Computed values

Calculations on cubic CdSrTl2 in Fm-3m with r2SCAN meta-GGA yield a theoretical bandgap energy of 0.00 eV.
With r2SCAN meta-GGA, we obtain for Y3Ni7Pd2 in R-3m a theoretical bandgap energy of 0.00 eV.
Calculations on monoclinic Ba2CuF14MgMo2 in C2/c with HSE06 hybrid DFT yield a theoretical bandgap energy of 2.38 eV.
With HSE06 hybrid DFT, we obtain for BaCa(CO3)2 in P21/m a theoretical bandgap energy of 6.72 eV.
With HSE06 hybrid DFT, we obtain for orthorhombic CdGdRbS3 in Cmcm a theoretical bandgap energy of 3.64 eV.
With DD-r²SCANH with spin-orbit coupling, we obtain for orthorhombic Ba2CdSe3 in Pnma a theoretical bandgap energy of 3.01 eV.
Calculations on monoclinic Na2PuTe4U in P2/m with HSE06 hybrid DFT yield a theoretical bandgap energy of 0.65 eV.
Calculations on tetragonal GeS3Y4 in I4/mmm with HSE06 hybrid DFT yield a theoretical bandgap energy of 0.00 eV.
Calculations on BaAg2Br4 in I-42d with r²SCAN+rVV10 yield a theoretical bandgap energy of 2.60 eV.
Calculations on rhombohedral Cd2Pb2S5Sn in R3m (with the lattice vectors of Mg2Pb2SnS5) with r2SCAN meta-GGA yield a theoretical bandgap energy of 0.75 eV.
With r2SCAN meta-GGA, we obtain for hexagonal C2InSbZr4 in P-6m2 a theoretical bandgap energy of 0.00 eV.
Calculations on monoclinic Lu2O2(SO4) (lutetium oxysulphate) in C2/c with HSE06 hybrid DFT yield a theoretical bandgap energy of 7.27 eV.
With evGW@r²SCAN, we obtain for triclinic ordered InTe0.5S2.5 in P1 a theoretical bandgap energy of 3.36 eV.
Calculations on monoclinic Li4O6PbSn in C2 with HSE06 hybrid DFT yield a theoretical bandgap energy of 3.67 eV.
With r²SCANh, we obtain for SrZn15SeS15 in Pc a theoretical bandgap energy of 3.16 eV.
With r²SCAN+rVV10, we obtain for tetragonal CsPbI3 (caesium lead iodide) in I4/mcm a theoretical bandgap energy of 1.85 eV.
Calculations on a random alloy of Hg0.629Mg0.371Te in F-43m with HSE06 hybrid DFT yield a theoretical bandgap energy of 1.06 eV.
With GGA-PBEsol, we obtain for monoclinic RhSnTe in P21/c ((010)-plane biaxial strain: -1.5%) a theoretical bandgap energy of 0.00 eV.
With HISS, we obtain for orthorhombic GeH3Cl (monochlorogermane) in Cmc21 (external pressure of 1.5 GPa) a theoretical bandgap energy of 6.64 eV.
Calculations on cubic S8ScY6 in Fm-3m with r2SCAN meta-GGA yield a theoretical bandgap energy of 0.00 eV.
With HSE06 hybrid DFT, we obtain for Rb8Ni3O8 in C2/m a theoretical bandgap energy of 2.70 eV.
With HSE06 hybrid DFT, we obtain for monoclinic Ag2F8HgRu in P2/m a theoretical bandgap energy of 2.41 eV.
Calculations on monoclinic FGdMoO4 in P21/c with r²SCAN+U yield a theoretical bandgap energy of 4.25 eV.
With revM06, we obtain for tetragonal AgZnPO4 (silver zinc phosphate) in I-4 (+1.6% (001) biaxial strain, out-of-plane dimension fixed) a theoretical bandgap energy of 5.79 eV.